Calculated properties

Crystal & Functional & W$_{sep}$ [J/m2] & Minimum distance across the interface d$_{min}$ [Å] & Contact potential V$_c$ [eV] \\
\hline
P6/mmm NbAu$_2$(11-20) on a Pnma CoB(210) substrate, lattice match 2 & r2SCAN+rVV10 & 3.90 & 2.17 & -0.384 \\